Computed values

## SiH2(NMe2)(NEt2), 120 °C
B3LYP-D3(BJ) energies with OrbMol vibrations in transition-state theory and a hole-coating simulation results
log₁₀ of the slower surface's fractional coverage θ_slow: -9.54